r²SCAN run on Re2LiCsO8 (P-3m1, no. 164) finished: ΔH_f = -2.02 eV/atom
PBE0 run on α-quartz SiO2, complex formed by a Ge dopant on a Si site and a Ge dopant on a Si site (remark: Ge_Si–Ge_Si(-2) has rearranged away from the named sites; some electrons of Ge_Si–Ge_Si(-2) may be the host's own; the host may rearrange around Ge_Si–Ge_Si(-2)) finished: complex binding energy (Ge_{Si}^- + Ge_{Si}^- -> (Ge_{Si}-Ge_{Si})^2-, energy cost of separating the pair) = 0.40 eV